DFT results

monoclinic gallium(III) oxide
functional: PET-MAD (a learned potential that was trained on r2SCAN), at its own relaxed structure and not DFT's
unit cell volume: 210.0 Å³
number of formula units Z: 4
volume per atom: 10.50 Å³

TaNb2C3 (space group C2/m)
functional: r²SCAN
cell volume V: 269.0 Å³
number of atoms in the cell: 24
volume per atom: 11.21 Å³